Formula  Space group  System  Method  Remark  Result
Ba3PtS2  Immm  -  r²SCAN+rVV10  -  volume per atom 32.4 Å³/atom
Ga$_2$Mn$_5$Pb  I-4m2  -  HSE06 hybrid DFT  not the ground state  computed VBM–CBM gap 0.00 eV
As$_2$Cs$_2$Sn  Ibam  -  r²SCAN+rVV10 and r²SCAN  -  dimensionless Fröhlich hole–phonon coupling constant 2.37; hole-polaron binding energy E$_b$ 35 meV; hole-polaron mass m$_{pol}$ 1.5 mₑ; mean LO phonon frequency ω$_{LO}$ 14 meV
HfMoN$_2$  Pnma  -  HSE06 hybrid DFT  -  E$_f$ -1.16 eV/atom
MgHfCuIn  P4mm  -  r2SCAN meta-GGA  -  net spin moment 0.07 μB/atom
MnRhPdSn  I-4m2  -  r2SCAN meta-GGA  -  elastic modulus c$_{11}$ 268 GPa; elastic modulus c$_{12}$ 85.1 GPa; elastic modulus c$_{13}$ 133 GPa; elastic modulus c$_{33}$ 225 GPa; elastic modulus c$_{44}$ 81.3 GPa; elastic modulus c$_{66}$ -0.1 GPa
Sn3TeSe8  R-3m  Tb on Te's site, in the growth that favours it most  r²SCAN+rVV10 with HSE06 band edges  further charges may be stable  E$_f$(q = +1, E$_F$ = E$_{VBM}$) 1.72 eV; E$_f$(q = -1, E$_F$ = E$_{VBM}$) 1.36 eV
Cu2Pt(NH3)2(CN)6  P-3m1  -  r²SCAN+rVV10  -  V$_{zz}$ at the Cu nucleus -1.17 ×10²¹ V/m²; asymmetry parameter η of the Cu EFG tensor 0.00; magnitude of the Cu quadrupole coupling constant 6.24 MHz; highest Cu NQR frequency 3.12 MHz; V$_{zz}$ at the C nucleus -3.83 ×10²¹ V/m²; asymmetry parameter η of the C EFG tensor 0.02